BaCuN (space group C2/c) by r2SCAN+SOC (remark: The undoped crystal's own electrons and holes change the coefficient by 10 μV/K or more up to 10²⁰ per cm³ at 300 K, up to 10²⁰ at 600 K and up to 10²¹ at 900 K, and the second set's often at heavier doping and lower temperature too. Those values, of which some even have their sign reversed, hang on the gap, and on giving electrons and holes the same relaxation time. r2SCAN can close a real gap. HSE06 gives these bands a gap of 0.55 eV) -> Seebeck coefficient along the most conductive principal axis at 300 K without doping -44 μV/K, Seebeck coefficient along the most conductive principal axis at 600 K without doping -61 μV/K, Seebeck coefficient along the most conductive principal axis at 900 K without doping -62 μV/K, thermoelectric power of the undoped crystal along its second-best conducting axis at 300 K -44 μV/K, thermoelectric power of the undoped crystal along its second-best conducting axis at 600 K -64 μV/K, thermoelectric power of the undoped crystal along its second-best conducting axis at 900 K -86 μV/K
Ca2Bi2O2S3 (space group C2/m) by r2SCAN+SOC -> Seebeck coefficient along the most conductive principal axis at 900 K without doping -412 μV/K, thermoelectric power of the undoped crystal along its second-best conducting axis at 900 K 860 μV/K, undoped Seebeck coefficient along the third-best conducting direction at 900 K 837 μV/K
BaYCuSe<sub>3</sub> (space group Cmcm) by HSE06+SOC -> Seebeck coefficient S of the undoped material at 900 K -254 μV/K
monoclinic silver antimony sulfide (space group C2/c) by r2SCAN+SOC -> Seebeck coefficient S of the undoped material at 900 K -366 μV/K
AgInHfS<sub>4</sub> (space group Imma) by HSE06+SOC -> undoped thermopower at 900 K with ∇T along a -52 μV/K, intrinsic Seebeck coefficient along the b axis at 900 K -542 μV/K, intrinsic S<sub>cc</sub>(900 K) -575 μV/K
Ba8As5F (space group I-4) by HSE06+SOC -> Seebeck coefficient S of the undoped material at 900 K -362 μV/K
AuGa<sub>5</sub>Te<sub>8</sub> (space group C2) by r2SCAN+SOC (remark: The undoped crystal's own electrons and holes change the coefficient by 10 μV/K or more up to 10¹⁸ per cm³ at 300 K, up to 10¹⁹ at 600 K and up to 10²⁰ at 900 K, and the second set's often at heavier doping and lower temperature too. Those values, of which some even have their sign reversed, hang on the gap, and on giving electrons and holes the same relaxation time. r2SCAN usually makes a gap too narrow. HSE06 gives these bands a gap of 0.44 eV) -> Seebeck coefficient along the most conductive principal axis at 300 K without doping -130 μV/K, Seebeck coefficient along the most conductive principal axis at 600 K without doping -134 μV/K, Seebeck coefficient along the most conductive principal axis at 900 K without doping -118 μV/K, thermoelectric power of the undoped crystal along its second-best conducting axis at 300 K -89 μV/K, thermoelectric power of the undoped crystal along its second-best conducting axis at 600 K -41 μV/K, thermoelectric power of the undoped crystal along its second-best conducting axis at 900 K -43 μV/K
Tl<sub>2</sub>SnAs<sub>2</sub>S<sub>6</sub> (space group P-3) by HSE06+SOC -> undoped thermopower at 900 K with ∇T along a -630 μV/K, intrinsic S<sub>cc</sub>(900 K) 201 μV/K
NaCuTe (space group P4/nmm) by HSE06+SOC -> Seebeck coefficient S of the undoped material at 900 K -515 μV/K
ordered GaSb<sub>0.5</sub>P<sub>0.5</sub> (space group I-42d) by r2SCAN+SOC (remark: The undoped crystal's own electrons and holes change the coefficient by 10 μV/K or more up to 10¹⁸ per cm³ at 900 K, and the second set's often at heavier doping and lower temperature too. Those values hang on the gap, and on giving electrons and holes the same relaxation time. r2SCAN usually makes a gap too narrow. HSE06 gives these bands a gap of 1.53 eV) -> Seebeck coefficient S of the undoped material at 600 K -443 μV/K, Seebeck coefficient S of the undoped material at 900 K -318 μV/K
AgPt<sub>2</sub>Se<sub>3</sub> (space group P-3m1) by r2SCAN+SOC (remark: The undoped crystal's own electrons and holes change the coefficient by 10 μV/K or more up to 10¹⁹ per cm³ at 300 K, up to 10²⁰ at 600 K and up to 10²¹ at 900 K, and the second set's often at heavier doping and lower temperature too. Those values, of which some even have their sign reversed, hang on the gap, and on giving electrons and holes the same relaxation time. r2SCAN usually makes a gap too narrow. HSE06 gives these bands a gap of 0.55 eV) -> undoped thermopower at 300 K with ∇T along a -377 μV/K, undoped thermopower at 600 K with ∇T along a -247 μV/K, undoped thermopower at 900 K with ∇T along a -209 μV/K, intrinsic S<sub>cc</sub>(300 K) -216 μV/K, intrinsic S<sub>cc</sub>(600 K) -126 μV/K, intrinsic S<sub>cc</sub>(900 K) -101 μV/K
Ba<sub>3</sub>Zn<sub>2</sub>As<sub>4</sub> (space group C2/m) by HSE06+SOC -> undoped Seebeck coefficient along the third-best conducting direction at 300 K 13 μV/K, undoped Seebeck coefficient along the third-best conducting direction at 600 K 43 μV/K, undoped Seebeck coefficient along the third-best conducting direction at 900 K 72 μV/K
NaCdAs (space group Pnma) by r2SCAN+SOC (remark: The undoped crystal's own electrons and holes change the coefficient by 10 μV/K or more up to 10¹⁹ per cm³ at 300 K, up to 10¹⁹ at 600 K and up to 10²⁰ at 900 K, and the second set's often at heavier doping and lower temperature too. Those values, of which some even have their sign reversed, hang on the gap, and on giving electrons and holes the same relaxation time. r2SCAN can close a real gap. HSE06 gives these bands a gap of 0.14 eV) -> undoped thermopower at 900 K with ∇T along a -66 μV/K, intrinsic Seebeck coefficient along the b axis at 600 K -76 μV/K, intrinsic Seebeck coefficient along the b axis at 900 K -79 μV/K
AgCu<sub>2</sub>AsS<sub>4</sub> (space group I-42m) by HSE06+SOC -> Seebeck coefficient S of the undoped material at 600 K -215 μV/K, Seebeck coefficient S of the undoped material at 900 K -29 μV/K
InSbSe<sub>2</sub> (space group R-3m) by r2SCAN+SOC (remark: The undoped crystal's own electrons and holes change the coefficient by 10 μV/K or more up to 10²⁰ per cm³ at 300 K, up to 10²⁰ at 600 K and up to 10²⁰ at 900 K, and the second set's often at heavier doping and lower temperature too. Those values hang on the overlap, and on giving electrons and holes the same relaxation time. r2SCAN can close a real gap. HSE06 gives these bands no gap) -> Seebeck coefficient S of the undoped material at 300 K 3 μV/K, Seebeck coefficient S of the undoped material at 600 K 25 μV/K, Seebeck coefficient S of the undoped material at 900 K 31 μV/K
AsS<sub>2</sub> (space group C2) by r2SCAN+SOC -> Seebeck coefficient S of the undoped material at 900 K 364 μV/K